CoRuSc₄ (P4/mmm, No. 123) was studied in PBEsol+SOC, where its net magnetic moment equals 0.1 μB per atom. (Ga₂O₃)₀.₄₆(ZnO)₀.₅₄ glass was studied in r2SCAN+rVV10 (remark: a learned potential made the glass), where its density equals 5.27 g/cm³. Within rVV10, ordered Ga₀.₅Al₀.₅Te (P6̄m2, No. 187) (remark: doubtful: the gap is so narrow that the bands may be inverted) is found to have a hole mass (harmonic mean over directions) of 0.163 m_e. Interstitial H in Cu2Al2SeS3 (C2) was studied in r2SCAN with HSE06 band edges (remark: further charges may be stable), where its transition level above valence band (+1/-1) equals 1.18 eV and its transition level below conduction band (+1/-1) equals 1.67 eV. Within DFT-r2SCAN, Rh₈V (I4/mmm, No. 139) is found to have a width of hyperbolic range of 0.00 eV and a mean interband ε2 from 800 to 2500 nm of 100. Within r2SCAN+rVV10 with HSE06 band edges, P-3m1 CaZn2P2(0001) on F-43m GaP(111)B is found to have a valence offset (film less substrate) of 0.68 eV and a conduction offset (film less substrate) of -0.04 eV. Within DFT-r2SCAN, Al₃FeNb₂ (P6₃/mmc, No. 194) is found to have an elastic constant (C11) of 307 GPa, an elastic constant (C12) of 82.0 GPa, an elastic constant (C13) of 88.1 GPa, an elastic constant (C33) of 291 GPa and an elastic constant (C44) of 111 GPa. Within DFT-PBEsol, ordered AlP₀.₂As₀.₂Sb₀.₆ (Imm2, No. 44) (pressurized to 3 GPa) (remark: doubtful) is found to have a mean electronic relative permittivity of 10.76 and a long-wavelength refractive index (mean over directions) of 3.280. Holes in NaIn (Fd-3m) was studied in HSE06 with spin–orbit coupling, where its Seebeck coefficient at 300 K (doping 1e+18 per cm³) equals -14 μV/K, its Seebeck coefficient at 300 K (doping 1e+19 per cm³) equals -14 μV/K, its Seebeck coefficient at 300 K (doping 1e+20 per cm³) equals -13 μV/K and its Seebeck coefficient at 300 K (doping 1e+21 per cm³) equals 6 μV/K. a LiCl(100) [Fm3̄m]/Cu₂ZnGeS₄(110) [I4̄2m] stack, lattice match 2 was studied in r2SCAN+rVV10 with HSE06 band edges, where its valence offset (film less substrate) equals -2.55 eV and its conduction offset (film less substrate) equals 3.68 eV. Within r2SCAN+rVV10, BaO₈V₃ (P2₁/m, No. 11) is found to have a calculated widest gap near the Fermi level of 1.457 eV and a calculated gap between filled and empty levels of 1.000 eV. Within r2SCAN with HSE06 band edges, Ti on Ta's site in CsBa2Ta3O10 (P4/mmm) (site 1d at 0.5 0.5 0.5, in the growth that favours it most) (remark: further charges may be stable) is found to have a formation energy with Fermi level in mid gap of 0.53 eV. AsBe₂CaP (I4mm, No. 107) was studied in TM, where its calculated smallest direct gap equals 0.670 eV. Within r2SCAN+U, BaCo₂F₈Ni (P1̄, No. 2) is found to have a shear modulus of 25.0 GPa, a Young's modulus of 65.1 GPa, a Poisson ratio of 0.30, a density of 4.56 g/cm³, a hydrostatic bulk modulus of 49.8 GPa and a universal anisotropy index of 1.5. Within r2SCAN with spin–orbit coupling, hole transport in AgAsIn₂S₂ (I4̄m2, No. 119) (remark: The undoped crystal's own electrons and holes change the coefficient by 10 μV/K or more up to 10¹⁹ per cm³ at 600 K and up to 10²⁰ at 900 K, and the second set's often at heavier doping and lower temperature too. Those values, of which some even have their sign reversed, hang on the gap, and on giving electrons and holes the same relaxation time. r2SCAN usually makes a gap too narrow. HSE06 gives these bands a gap of 0.77 eV) is found to have a Seebeck coefficient at 600 K (doping 1e+18 per cm³) of -79 μV/K, a Seebeck coefficient at 600 K (doping 1e+19 per cm³) of 373 μV/K, a Seebeck coefficient at 600 K (doping 1e+20 per cm³) of 253 μV/K and a Seebeck coefficient at 600 K (doping 1e+21 per cm³) of 105 μV/K. Within r2SCAN+rVV10, Nb₅Te₄(100) [I4/m]/As₂Te₃(001) [C2/m] (remark: this method failed a lab check: work of separation) is found to have a work of separation of 0.27 J/m².